Computed values

Pd5Te6 in C2/m by r2SCAN meta-GGA -> intermediate principal plasma energy normalized to the largest 0.97, solar absorptivity of a planar surface 24 %, visible light transmission (VLT) at 10 nm film thickness 40 %, −ε′/ε″ (800 nm) 1.37, R at 800 nm 81 %, reflectance difference between polarizations at 800 nm 9 points
Fe5Si in P-3m1 by r2SCAN meta-GGA -> intermediate principal plasma energy normalized to the largest 1, solar absorptivity of a planar surface 39 %, visible light transmission (VLT) at 10 nm film thickness 29 %, −ε′/ε″ (633 nm) 0.38, R at 633 nm 61 %, reflectance difference between polarizations at 633 nm 2 points